First-principles data

With DFT (r2SCAN), we obtain for ZnTl₂SnP₄ (space group I4̄2m) a unit cell volume (16 atoms) of 399.4 Å³. Calculations on NbVB₂ (space group Amm2) with vdW-DF3-opt1 yield a volume of the unit cell of 81.30 Å³ and a number of formula units Z of 2. Calculations on geikielite (magnesium metatitanate) with BLYP yield a conventional cell volume (hexagonal axes) of 322.5 Å³, a number of atoms in the cell of 30 and a volume per atom of 10.75 Å³. Calculations on GaNb7O12 (space group R3) with DFT (r2SCAN) yield a conventional cell volume (hexagonal axes) of 799.8 Å³ and a number of atoms in the cell of 60. With r2SCAN+U, we obtain for SrNiF6 (space group R-3) a cell volume V (hexagonal axes) of 285.1 Å³, a number of atoms in the cell of 24 and a volume per atom of 11.88 Å³. With DFT (PBEsol), we obtain for sodium bisulfide (NaHS) (space group P2₁/m) a unit cell volume (Z = 2) of 98.70 Å³ and a volume per atom of 16.45 Å³. With RPBE, we obtain for FeCo₂PdNi₄ (space group P4̄m2) a volume of the unit cell (8 atoms) of 95.59 Å³. With DFT (PBEsol), we obtain for V2Al3 (space group C2/m) a unit cell volume of 142.4 Å³ and a number of atoms in the cell of 10. With MACE-MPA-0 (machine-learned potential), we obtain for Fe₄Pt₅ (space group I4/mmm) a volume of the unit cell (Z = 2) of 258.4 Å³ and a volume per atom of 14.36 Å³. With r2SCAN+rVV10, we obtain for Cs₂AgP (space group Cmcm) a unit cell volume (Z = 4) of 540.5 Å³. Calculations on Ge₂SeTe (space group P2₁/m) with DFT (LDA) yield a volume of the conventional unit cell of 191.2 Å³ and a number of formula units Z of 2. Calculations on La₂Cu₁₅Al₂ (space group R3̄m) with DFT (r2SCAN) yield a volume of the conventional unit cell (hexagonal axes) of 817.4 Å³ and a number of atoms in the cell of 57. With hybrid DFT (HSE06), we obtain for YPt₃Ge (space group P4mm) a unit cell volume (5 atoms) of 92.78 Å³. Calculations on scandium niobate (ScNbO₄) (space group Cmmm) with MACE-MPA-0 (machine-learned potential) yield a cell volume V of 147.6 Å³ and a number of formula units Z of 2. With PBEsol+D3(BJ), we obtain for potassium azide (KN₃) (space group R3̄m) a unit-cell volume (hexagonal axes, 12 atoms) of 234.2 Å³. Calculations on Cu₈Sn₃ (space group C2/m) with PET-OMat-S (machine-learned potential) yield a conventional cell volume of 327.1 Å³, a number of formula units Z of 2 and a volume per atom of 14.87 Å³. Calculations on Sc₂CoIn (space group P4/mmm) with DFT (r2SCAN) yield a unit-cell volume of 76.44 Å³ and a number of atoms in the cell of 4. With DFT (PBEsol), we obtain for ordered HfTa₀.₅Nb₀.₅Ge (space group Immm) a cell volume V (12 atoms) of 214.2 Å³. With DFT (PBEsol), we obtain for RuNiGeSi (space group P2₁) a volume of the conventional unit cell of 100.8 Å³, a number of atoms in the cell of 8 and a volume per atom of 12.60 Å³. Calculations on ScInS₃ (space group Cm) with MACE-MPA-0 (machine-learned potential) yield a unit-cell volume (20 atoms) of 441.3 Å³. With DFT (r2SCAN), we obtain for Nb₂Co₂Ga (space group P4/mbm) a conventional cell volume of 141.6 Å³ and a number of atoms in the cell of 10. Calculations on MgLi₂SiSe₄ (space group Pmn2₁) with PET-MAD-S 1.6 (machine-learned potential) yield a volume of the unit cell of 377.9 Å³ and a number of atoms in the cell of 16. With DFT (r2SCAN), we obtain for Sc₂PtCuAl₄ (space group Amm2) a cell volume of 268.2 Å³ and a number of atoms in the cell of 16. Calculations on Cs (space group Im-3m) with DFT (r2SCAN) yield a unit-cell volume (2 atoms) of 245.4 Å³ and a volume per atom of 122.7 Å³.